compound; space group; case; method; remark; formation energy in the 0 charge state with the Fermi level at the valence band maximum [eV]
monoclinic Ag2CdSiSe2S2; C2, No. 5; Eu_Cd, in the growth limit that most favours this defect; r²SCAN with HSE06 band edges; further charges may be stable; 0.81